Ag6Al7O12 (P-31m)
functional: DFT-r2SCAN
unit-cell volume (Z = 1): 267.0 Å³
volume per atom: 10.68 Å³

Li2LaSb (Fm-3m)
functional: DFT-r2SCAN
unit-cell volume: 336.8 Å³
number of atoms in the cell: 16
volume per atom: 21.05 Å³

PdSnI6 (P-31c)
functional: r²SCAN+rVV10
unit-cell volume: 566.2 Å³
number of atoms in the cell: 16

K2Hg3Sn2S8 (Aea2)
functional: r²SCANh
unit-cell volume: 1693 Å³
number of atoms in the cell: 60
volume per atom: 28.21 Å³

Ni3Ga7 (Im-3m)
functional: DFT-PBEsol
unit-cell volume (40 atoms): 579.6 Å³

CsLa3SnTe3 (Pmmn)
functional: r²SCAN+rVV10
unit-cell volume: 1243 Å³
number of atoms in the cell: 32

GeSi2O6 (C2/c)
functional: MACE-MPA-0 (machine-learned potential)
unit-cell volume (36 atoms): 407.9 Å³

Pb3O4 (P42/mbc)
functional: DFT-r2SCAN
unit-cell volume (28 atoms): 526.7 Å³

VAlB (Cmcm)
functional: DFT (LDA)
unit-cell volume (12 atoms): 126.5 Å³

Sc4Zr2Bi2ON (I4/mmm)
functional: DFT-HSE06
unit-cell volume: 365.2 Å³
number of formula units Z: 2

ZnAl (Fd-3m)
functional: rSCAN
unit-cell volume (16 atoms): 254.5 Å³

Ti4PbSn (Amm2)
functional: PET-OMAD-S (machine-learned potential)
unit-cell volume (Z = 2): 217.9 Å³

ordered ZnSe0.25S0.75 (P-43m)
functional: Stillinger-Weber (force field)
unit-cell volume (8 atoms): 166.5 Å³
volume per atom: 20.81 Å³

RaBe2N2 (I4/mcm)
functional: DFT-r2SCAN
unit-cell volume: 285.0 Å³
number of formula units Z: 4

ScPd2Zn (P4/mmm)
functional: rVV10
unit-cell volume: 65.90 Å³
number of formula units Z: 1
volume per atom: 16.47 Å³

ZrCo2Zn (Fm-3m)
functional: PET-OMat-S (machine-learned potential)
unit-cell volume (Z = 4): 219.2 Å³